Computed values

r2SCAN gives Mg$_{3}$Zr (Pm$\bar{3}$m, #221) a calculated band gap E$_{g}$ of 0.00 eV.